Calculated properties

Compound, Space group, System, Functional, Remark, Result
KNaPH, "P3m1, #156", +1.5% uniaxial strain along [11-20], AM05, -, mean atomic volume 23.2 A^3/atom
delafossite CoPdO₂, "R3̄m, #166", -, RPBE, -, G_iso 80.8 GPa; Young's modulus of a randomly oriented polycrystal 211 GPa; Poisson's ratio of a randomly oriented polycrystal 0.306; elastic stiffness coefficient c11 280 GPa; elastic stiffness coefficient c12 102 GPa; elastic stiffness coefficient c13 114 GPa
Ba₃ScTe₅, "P6₃/mcm, #193", -, HSE06 + spin-orbit coupling, -, undoped Seebeck coefficient at 300 K in the density-of-states scattering model 10 μV K⁻¹; undoped Seebeck coefficient at 600 K in the density-of-states scattering model 25 μV K⁻¹; undoped Seebeck coefficient at 900 K in the density-of-states scattering model 32 μV K⁻¹
CdGeP₂ chalcopyrite, -, "rhodium-on-cadmium substitution, 1 in 8", optPBE-vdW, -, substitutional energy 0.22 eV
SrCaYBiO6, P-1, -, r²SCAN, -, high-frequency dielectric constant ε∞ 4.17; ε0 − ε∞ 17.7; n 2.04; n_max − n_min 0.027; below-gap reflectance 0.117; electronic part of the polarisability (αel) 17.6 Å³ per formula unit
double perovskite Sr₂InSbO₆, -, -, r²SCAN, -, slope of Eg versus pressure 65.7 meV/GPa; computed dE_g/d ln V -10.1 eV; computed logarithmic volume derivative of the minimum direct bandgap -10.1 eV; bulk modulus (K) 153 GPa
Ca₂Zr₃O₈, "C2/m, #12", "antisite zirconium on the calcium sublattice, in the growth that favours it most", r2SCAN with HSE06 band edges, further charges may be stable, "E_f(q = +2, EF = E_VBM) -7.96 eV; E_f(q = +1, EF = E_VBM) -3.41 eV"
half-Heusler HfCoSb, -, -, RPBE, -, formation energy per atom -0.64 eV/atom
Ni₂In, "C2/m, #12", -, MACE-MPA-0 (machine-learned potential), -, bulk elastic modulus 108 GPa
AgSbO₂, "P2₁/m, #11", -, SevenNet-l3i5 (machine-learned potential), -, θD from the mean sound velocity 166.6 K
Gd₂WO₆, "P2/c, #13", -, r2SCAN and HSE06, -, total (electronic + ionic) dielectric constant 21.4
Rb₄CeAc₃S₈, "R3̄m, #166", -, r2SCAN+rVV10, -, magnetic moment per atom 0.06 μ_B/atom
BaPtZn₃, "Cmc2₁, #36", "(010) surface, 12.0 Å film", vdW-DF-C09, -, DOS near EF (about ±0.2 eV) 0.475 states/eV per atom
Sc2TeS2, Immm, -, HSEsol, -, computed Eg^dir 2.11 eV; computed Eg (with SOC) 1.39 eV; calculated density 3.83 g/cm³; E_hull (compound itself excluded from the hull) 27 meV/atom
ordered Cd₀.₆Hg₀.₄Te, "R3m, #160", -, SCAN0, -, computed minimum direct band gap 1.173 eV
Nb₄Zn₃, "P6/mmm, #191", -, LDA, -, bulk elastic modulus 189 GPa
(H₃O)PF₆, "P1̄, #2", -, r2SCAN+rVV10, -, electron effective mass m* 0.59 m0
Ca₅As₄P₄, "C2/m, #12", -, r²SCAN, -, slope of Eg versus pressure -26.7 meV/GPa; computed dE_g/d ln V 1.37 eV; computed logarithmic volume derivative of the minimum direct bandgap 1.54 eV; bulk modulus (K) 51.2 GPa
Mg₆Ir₂Cu, "P3̄m1, #164", -, r²SCAN, -, wavelength at the reflectance minimum 500 nm; reflectance at the dip 51 %
TiRhPdZn, F-43m, -, r²SCAN, -, "CIELAB lightness 74; CIELAB a* (+ red, − green) 4; CIE 1976 b* coordinate -1; CIELAB chroma 4"
Cu₂MgGeTe₄, "I4̄2m, #121", -, r2SCAN + spin-orbit coupling, "The undoped crystal's own electrons and holes change the coefficient by 10 μV/K or more up to 10¹⁸ per cm³ at 300 K, up to 10¹⁹ at 600 K and up to 10²⁰ at 900 K, and the second set's often at heavier doping and lower temperature too. Those values hang on the gap, and on giving electrons and holes the same relaxation time. r2SCAN usually makes a gap too narrow. HSE06 gives these bands a gap of 0.71 eV", undoped electrical conductivity over relaxation time at 300 K 0.019 ×10¹⁸ per Ω m s; undoped electrical conductivity over relaxation time at 600 K 0.49 ×10¹⁸ per Ω m s; undoped electrical conductivity over relaxation time at 900 K 1.8 ×10¹⁸ per Ω m s
Ba₂AuGe₃, "Fmmm, #69", -, r²SCAN, -, imaginary part of the dielectric constant due to interband transitions at 3 eV 12; imaginary part of the dielectric constant due to interband transitions at 5 eV 6.8
TaRuRhGa, "I4̄m2, #119", -, r²SCAN, -, imaginary part of the dielectric constant due to interband transitions at 3 eV 31; imaginary part of the dielectric constant due to interband transitions at 5 eV 14
ThSbTe, "P4/nmm, #129", -, r2SCAN+rVV10, -, "intraband plasma frequency 4.20 eV; vF,rms 7.02 ×10⁵ m/s; λ × ρ0 22.0 ×10⁻¹⁶ Ω m²; ωp,min 1.03 eV; ħω_p (max) 5.09 eV; ρ × λ (best axis) 15.4 ×10⁻¹⁶ Ω m²"